First-principles data

DFT (r2SCAN) predicts that Al₉Ir₂La in I4₁/amd, tetragonal has an unscreened free-electron (Drude) plasma energy of 2.56 eV, a minimum unscreened ħω_p over polarizations of 1.93 eV, a lowest bulk plasmon energy of 16.47 eV, a solar absorptance of an opaque sample of 39 %, a T_vis of a 10 nm film of 18 % and a hyperbolic bandwidth of 0.00 eV. DFT (r2SCAN) gives AuCr₂Ni in P4/mmm, tetragonal (uniaxially strained by +2.4% along [110]) a N(E) within ~0.4 eV of EF of 1.155 states/eV per atom, a maximum site-projected spin moment of 3.458 Bohr magnetons, a strain energy per atom of 3.082 meV per atom and a uniaxial stress (+ tensile, − compressive) of 3.249 GPa. DFT (r2SCAN) predicts that Pd₂ScZr₂ in P4/mbm, tetragonal has a plasma frequency ωp of 2.68 eV, an rms electron group velocity at EF of 2.43 ×10⁵ m/s, a resistivity–mean free path product (ρλ) of 17.9 ×10⁻¹⁶ Ω m², a plasma frequency along the direction where it is lowest of 2.59 eV, a maximum Drude plasma frequency of 2.73 eV and a resistivity × MFP along the best axis of 17.0 ×10⁻¹⁶ Ω m². DFT (r2SCAN) gives Ag₂GeS₂Te in Cc, monoclinic a compression modulus of 31 GPa. r2SCAN+rVV10 gives Po₃Rb₃SeTa in R3m, rhombohedral an average volume per atom of 42 A^3/atom. DFT (r2SCAN) gives CaHf2Zn9 in R-3m a product of resistivity and electron mean free path along the least favourable axis of 19.0 ×10⁻¹⁶ Ω m² and a current spin polarization of -12 %. DFT (LDA) predicts that F₆K₂NNa in Fm3̄m, cubic has an effective mass of electrons of 1.34 m₀. DFT (r2SCAN) gives RbH₂PO₄·H₂O in P2₁/c, monoclinic a density-of-states mass of conduction electrons of 0.51 m₀, an effective density of states at the conduction band edge at room temperature of 9e+18 cm⁻³, a spacing of the two lowest CBs of 1.85 eV, an effective hole mass of 44 m₀, an effective hole mass for density of states calculations of 20 m₀ and a hole effective density of states (Nv) at room temperature of 2.3e+21 cm⁻³. HSE06 with spin–orbit coupling gives Bi₂Pb₂Se₅ in P3̄m1, trigonal a Seebeck coefficient along a at zero doping and T = 300 K of -172 μV K⁻¹, a thermoelectric power of the undoped crystal parallel to the c axis at room temperature of 6 μV K⁻¹, a thermoelectric power of the undoped crystal parallel to the c axis at 600 K of 272 μV K⁻¹ and a thermoelectric power of the undoped crystal parallel to the c axis at 900 K of 350 μV K⁻¹. DFT (r2SCAN) gives AlGa₂Pd₄Sc in R3̄m, rhombohedral a mean atoms-in-molecules (AIM) charge on Sc of 1.63 e, a mean atoms-in-molecules (AIM) charge on Pd of -1.03 e, a mean atoms-in-molecules (AIM) charge on Ga of 0.32 e and a mean atoms-in-molecules (AIM) charge on Al of 1.85 e. DFT (r2SCAN) predicts that S₂SeZn₃ in Cc, monoclinic (300 K) has a κ_lat of 18 W m-1 K-1, a lattice thermal conductivity κ_pure of isotopically pure material of 19 W m-1 K-1, a phonon thermal conductivity for a grain size of 100 nm of 6.3 W m-1 K-1, a lattice thermal diffusivity (D_lat) of 9.7 mm²/s, an isochoric heat capacity per unit volume of 1.85 MJ/(m³ K) and a heat-capacity-weighted anharmonic linewidth-to-frequency ratio in percent of 1.5. hybrid DFT (HSE06) predicts that HfNa₂O₇Si₂ in P1̄, triclinic has a computed bandgap of 6.5 eV. r2SCAN with spin–orbit coupling predicts that negative charge carriers (e⁻) in wurtzite CdS has a (S²σ/τ)_max at room temperature of 1.6 ×10¹⁰ W/(m K² s), a (S²σ/τ)_max at T = 600 K of 4.4 ×10¹⁰ W/(m K² s) and a (S²σ/τ)_max at T = 900 K of 8.0 ×10¹⁰ W/(m K² s). MACE-MPA-0 (machine-learned potential) predicts that C₄MoSiTi₂ in P3m1, trigonal (biaxially strained by -2% in the (0001) plane) has a strain energy per atom of 9.551 meV per atom and a ⟨σ∥⟩ (tension positive) of -6.351 GPa. DFT (r2SCAN) gives N₂SeTe₂Y₄ in C2/m, monoclinic (remark: elastically unstable) a D_calc of 5.45 g/cm^3. r2SCAN with spin–orbit coupling predicts that α-O₂Pb (remark: The undoped crystal's own electrons and holes change the coefficient by 10 μV/K or more up to 10²¹ per cm³ at 300 K, up to 10²¹ at 600 K and up to 10²¹ at 900 K, and the second set's often at heavier doping and lower temperature too. Those values, of which some even have their sign reversed, hang on the overlap, and on giving electrons and holes the same relaxation time. r2SCAN can close a real gap) has a thermoelectric power of the undoped crystal parallel to the c axis at room temperature of -85 μV K⁻¹, a thermoelectric power of the undoped crystal parallel to the c axis at 600 K of -72 μV K⁻¹ and a thermoelectric power of the undoped crystal parallel to the c axis at 900 K of -71 μV K⁻¹.